First-principles data

the Co-Rh-Ir compound Co₄RhIr (F-43m) was studied in r²SCAN, where its size of the spin moment per cobalt atom with spin-orbit interaction included equals 2.11 μ_B, its size of the spin moment per rhodium atom with spin-orbit interaction included equals 0.89 μ_B, its size of the spin moment per iridium atom with spin-orbit interaction included equals 0.84 μ_B and its total ms (with SOC) equals 9.68 μB per formula unit.

Within r²SCAN, CuCd2NpO6 (C2/m) is found to have a size of the spin moment per copper atom with spin-orbit interaction included of 0.62 μ_B and a size of the spin moment per neptunium atom with spin-orbit interaction included of 0.96 μ_B.

PbPuV₂O₈ (lead plutonium vanadium oxide) (C2/m) was studied in r²SCAN, where its size of the spin moment per plutonium atom with spin-orbit interaction included equals 3.34 μ_B and its total ms (with SOC) equals 3.84 μB per formula unit.

Within r2SCAN+U, Rb₂UF₆ (rubidium uranium fluoride) (Cmcm) is found to have a size of the spin moment per uranium atom with spin-orbit interaction included of 1.58 μ_B and a total ms (with SOC) of 1.90 μB per formula unit.

Within r²SCAN, the V-Ni-Pt compound VNi₅Pt₂ (Pbam) is found to have a size of the spin moment per vanadium atom with spin-orbit interaction included of 0.65 μ_B, a size of the spin moment per platinum atom with spin-orbit interaction included of 0.16 μ_B and a total ms (with SOC) of 2.20 μB per formula unit.

CuFeAu₂O₆ (copper iron gold oxide) (C2/c) was studied in r2SCAN+U, where its size of the spin moment per copper atom with spin-orbit interaction included equals 0.82 μ_B and its size of the spin moment per iron atom with spin-orbit interaction included equals 3.85 μ_B.

Within r2SCAN+rVV10, KReBr₆ (potassium rhenium bromide) (C2/c) is found to have a size of the spin moment per rhenium atom with spin-orbit interaction included of 1.36 μ_B and a total ms (with SOC) of 1.94 μB per formula unit.

Within r2SCAN+U, Ca₂TaWO₆ (calcium tantalum tungsten oxide) (R3) is found to have a size of the spin moment per tungsten atom with spin-orbit interaction included of 1.39 μ_B.